{"formula": "In2GeSTe2", "sg": "P3m1", "xc": "DFT-LDA", "remark": "doubtful: it relaxed to a cell whose proportions differ from the given one's by over 8%", "unit cell volume (Z = 1) [Å³]": 147.9}